Calculated properties

- TaTiC (space group P-3m1, #164), partner: sapphire(0001): r²SCAN W_adh with a sapphire (0001) substrate from r²SCAN 1.31 J/m2, wetting ratio on sapphire(0001) (r2SCAN) 0.32, interface energy γ_int on (0001) sapphire from r²SCAN 2.60 J/m2